Calculated properties

With r2SCAN+rVV10, we obtain for monoclinic Rb<sub>6</sub>Au<sub>2</sub>BrCl<sub>3</sub> in C2/m, monoclinic an electron mass (along b) of 0.62 m_e, an electron mass (at 4° from the normal to the ab plane) of 0.67 m_e and an electron mass (at 4° from a) of 0.99 m_e.

With r2SCAN+rVV10, we obtain for Y2TeS2 in P-3m1 an electron mass (in the ab plane) of 0.58 m_e and an electron mass (along c) of 0.89 m_e.